A neutral Co antisite on the Mo site in tetragonal MoIrCo2 [P4/mmm, #123] (32-atom cell) was studied in r2SCAN meta-GGA, where its DOS near E_F (about ±0.4 eV) equals 0.808 states/eV per atom, its spin polarisation near the Fermi level equals -15.94 %, its net magnetic moment of the simulation cell (spin only) equals 15.63 μB and its max. atomic spin moment m_s equals 2.202 μB.
Within DFT (PBEsol), Hf8Ga2SiGe [P422] is found to have a DOS near E_F (about ±0.4 eV) of 0.787 states/eV per atom, a Hill shear modulus of 81.62 GPa, a Young's modulus (Voigt–Reuss–Hill average) of 203.8 GPa, a Γ-point frequency of the computational cell's topmost phonon branch of 320.0 1/cm, a formation energy referenced to the I422 phases of Hf4GaSi and Hf4GaGe of -1.253 meV per atom and a ν_VRH of 0.249.
Within HSE06+D3(BJ), a neutral Pt monovacancy (site 1 of 5) in trigonal ordered PtSe1.4Te0.6 [P3m1, #156] (45-atom cell) is found to have a DOS near E_F (about ±0.4 eV) of 0.203 states/eV per atom.
A Pt substitutional on Ge in β-molybdenum digermanide [I4/mmm, #139] (1 in 18) was studied in r2SCAN+SOC, where its DOS near E_F (about ±0.4 eV) equals 0.372 states/eV per atom.
triclinic Nb2MoSe6 [P-1, #2] was studied in r2SCAN meta-GGA, where its DOS near E_F (about ±0.4 eV) equals 0.337 states/eV per atom.
CsRbAg2Br6 [P4/mmm] (P4/mmm order with 67% unlike pairs) was studied in optB88-vdW, where its DOS near E_F (about ±0.4 eV) equals 0.302 states/eV per atom.
A Nb substitutional on Co in L12 CoPt3 (25% Nb) was studied in r2SCAN meta-GGA (remark: doubtful: the run may have ended in a false, metastable or unconverged electronic or spin state), where its DOS near E_F (about ±0.4 eV) equals 0.934 states/eV per atom, its spin polarisation near the Fermi level equals -38.99 %, its net magnetic moment of the simulation cell (spin only) equals 9.579 μB and its max. atomic spin moment m_s equals 2.270 μB.
A Sb substitutional on Si in hexagonal Y2PtSi3 [P6/mmm, #191] (1 in 12) was studied in DFT (PBEsol), where its DOS near E_F (about ±0.4 eV) equals 0.335 states/eV per atom.
Within BLYP, a neutral Sn monovacancy in tetragonal TiMoSn [I4/mmm, #139] (30-atom cell) is found to have a DOS near E_F (about ±0.4 eV) of 0.886 states/eV per atom.
tetragonal cupric oxide [P42/mmc, #131] was studied in WC, where its DOS near E_F (about ±0.4 eV) equals 0.561 states/eV per atom.
Within v2-sregTM, tetragonal Nb2MoCu [P4/mmm, #123] is found to have a DOS near E_F (about ±0.4 eV) of 0.763 states/eV per atom.
A neutral Cu monovacancy in monoclinic Au4Cu [C2/m, #12] (30-atom cell) was studied in DFT (PBEsol), where its DOS near E_F (about ±0.4 eV) equals 0.290 states/eV per atom.
Within r2SCAN meta-GGA, a Sn substitutional on Al (site 2 of 2) in orthorhombic Sr3LaTaAl3O12 [Amm2, #38] (1 in 6) is found to have a DOS near E_F (about ±0.4 eV) of 0.323 states/eV per atom.
monoclinic Lu3ScHf2C4 [C2, #5] was studied in DFT (PBEsol), where its DOS near E_F (about ±0.4 eV) equals 0.440 states/eV per atom, its Hill shear modulus equals 94.15 GPa, its Young's modulus (Voigt–Reuss–Hill average) equals 227.8 GPa, its Γ-point frequency of the computational cell's topmost phonon branch equals 612.5 1/cm, its formation energy referenced to the Immm phases of Sc2HfC2 and Lu2HfC2 equals 4.632 meV per atom and its ν_VRH equals 0.210.
tetragonal Pd8CrCu23 [P4/mmm, #123] was studied in r2SCAN meta-GGA, where its DOS near E_F (about ±0.4 eV) equals 0.366 states/eV per atom and its max. atomic spin moment m_s equals 3.487 μB.
Within r2SCAN meta-GGA, Al substituting for Ga in VNiGa [P-6m2] (1 in 12) (remark: doubtful: the cells may be in different spin or electronic states, so their differences needn't come from the stated change) is found to have a DOS near E_F (about ±0.4 eV) of 0.772 states/eV per atom and a net magnetic moment of the simulation cell (spin only) of 9.613 μB.
Within rMS-RPBEl, tetragonal Ta3W4Cr [P4/mmm, #123] is found to have a DOS near E_F (about ±0.4 eV) of 0.554 states/eV per atom.
Within HSEsol, a neutral Al antisite on the Mg site in hexagonal Mg2IrAl3 [P63/mmc, #194] (36-atom cell) is found to have a DOS near E_F (about ±0.4 eV) of 0.322 states/eV per atom.
Within HISS, In4Se3S2 [C2/m] is found to have a DOS near E_F (about ±0.4 eV) of 0.197 states/eV per atom.
tetragonal Ti8Fe3Ni [P422, #89] was studied in DFT (PBEsol), where its DOS near E_F (about ±0.4 eV) equals 1.246 states/eV per atom, its stiffness matrix element C11 equals 185.0 GPa, its stiffness matrix element C12 equals 186.1 GPa, its stiffness matrix element C13 equals 91.53 GPa, its stiffness matrix element C33 equals 262.0 GPa and its stiffness matrix element C44 equals 30.35 GPa.
A neutral vanadium monovacancy in tetragonal VCo2Pt [P4/mmm, #123] (32-atom cell) was studied in DFT (PBEsol) (remark: doubtful), where its DOS near E_F (about ±0.4 eV) equals 0.961 states/eV per atom, its spin polarisation near the Fermi level equals -31.09 %, its net magnetic moment of the simulation cell (spin only) equals 9.762 μB and its max. atomic spin moment m_s equals 0.935 μB.
A neutral Co antisite on the Al site in cubic Co2AlSi [Fm-3m, #225] (32-atom cell) was studied in DFT (PBEsol), where its DOS near E_F (about ±0.4 eV) equals 0.569 states/eV per atom, its spin polarisation near the Fermi level equals -5.51 %, its net magnetic moment of the simulation cell (spin only) equals 9.716 μB and its max. atomic spin moment m_s equals 0.656 μB.
Within mBEEF, tetragonal MgIn2Ga9 [P4/mmm, #123] is found to have a DOS near E_F (about ±0.4 eV) of 0.357 states/eV per atom.
WC2 [R-3m] was studied in HSE06 hybrid DFT, where its DOS near E_F (about ±0.4 eV) equals 0.229 states/eV per atom.
Within DFT (PBEsol), orthorhombic Hf3Co6B3Si2Ge [Fmm2, #42] (-2.25% biaxial strain in the (001) plane, other dimensions held) is found to have a DOS near E_F (about ±0.4 eV) of 0.504 states/eV per atom, an energy difference ΔE with respect to the unstrained lattice of 20.84 meV per atom and a mean biaxial stress (tension positive) of -13.56 GPa.
In substituting for Au in BaMg2AuSi [I4mm] (1 in 5) was studied in r2SCAN meta-GGA, where its DOS near E_F (about ±0.4 eV) equals 0.374 states/eV per atom.
Within r2SCAN meta-GGA, a Sn substitutional on Al in tetragonal ordered W2.5Mo0.5Al [P-4m2, #115] (1 in 8) is found to have a DOS near E_F (about ±0.4 eV) of 0.403 states/eV per atom.
tetragonal Sc3IrRhGa [I4/mmm, #139] (on the lattice of Sc3IrRhSn) was studied in r2SCAN meta-GGA, where its DOS near E_F (about ±0.4 eV) equals 0.448 states/eV per atom.
monoclinic Zr3TiSe2Te6 [P2/m, #10] (+1% biaxial strain in the (001) plane) was studied in r2SCAN+D3(BJ), where its DOS near E_F (about ±0.4 eV) equals 0.298 states/eV per atom, its energy difference ΔE with respect to the unstrained lattice equals 1.183 meV per atom and its mean biaxial stress (tension positive) equals 0.672 GPa.
Pd substituting for Hf in rock-salt HfN [Fm-3m] (1 in 16) was studied in DFT (PBEsol), where its DOS near E_F (about ±0.4 eV) equals 0.289 states/eV per atom.
Within DFT (PBEsol), a neutral H interstitial in Sc4IrNi2 [R-3m] (28-atom cell) is found to have a DOS near E_F (about ±0.4 eV) of 0.617 states/eV per atom.
Within vdW-DF2, an Ir substitutional on Sn in monoclinic Cu2SnTe3 [Cm, #8] (1 in 5) is found to have a DOS near E_F (about ±0.4 eV) of 0.313 states/eV per atom.